Simulation summary

With r2SCAN+U, we obtain for Au2RuO6 (space group P-1) a volume of the conventional unit cell (Z = 2) of 294.1 Å³.
Calculations on MnS (space group R-3m) with DFT-PBE yield a unit cell volume (hexagonal axes) of 101.3 Å³ and a number of formula units Z of 3.
Calculations on Be1 Cu2 Ge1 Se4 (space group I4̄2m, no. 121) with vdW-DF3-opt2 yield a cell volume of 326.8 Å³ and a number of atoms in the cell of 16.
Calculations on Al1 Ge2 Pb1 Ti4 (space group P2/m, no. 10) with HSE12 yield a unit-cell volume of 148.2 Å³ and a number of formula units Z of 1.
With DFT (r2SCAN), we obtain for Cd1 Pb1 Se1 Te1 (space group P4/mmm, no. 123) a cell volume of 116.8 Å³ and a number of atoms in the cell of 4.
Calculations on Cr1 Rh6 W1 (space group P4/mmm, no. 123) with DFT (r2SCAN) yield a volume of the unit cell (Z = 1) of 110.8 Å³.
Calculations on Cr1 Nb1 Pb1 (space group P6̄2m, no. 189) with DFT-PBEsol yield a unit cell volume (9 atoms) of 162.1 Å³.
With DFT (LDA), we obtain for Mg2 Se4 Si1 (space group Fd3̄m, no. 227) a volume of the unit cell (Z = 8) of 1212 Å³ and a volume per atom of 21.65 Å³.